First-principles data

At the HSE06 with spin-orbit coupling level, SnF (R-3m) shows an energy gap E_g from HSE06 with spin-orbit interaction of 0.00 eV and a topologically nontrivial band gap calculated with HSE06 of 0.00 eV. According to HSE06 with spin-orbit coupling, BaAuAs (P63/mmc) has an energy gap E_g from HSE06 with spin-orbit interaction of 0.00 eV and a topologically nontrivial band gap calculated with HSE06 of 0.00 eV. According to HSE06 with spin-orbit coupling, cubic Na2BaPb (F-43m, No. 216) has an energy gap E_g from HSE06 with spin-orbit interaction of 0.00 eV and a signed inversion gap at the HSE06 level (positive if normal, negative if inverted) of -0.21 eV.